Computed values

Q: What does r2SCAN meta-GGA give for W2Al5 (P4/mbm)?
A: The electric field gradient Vzz at W is -27.3 ×10²¹ V/m² and the (Vxx − Vyy)/Vzz at the W site is 0.13.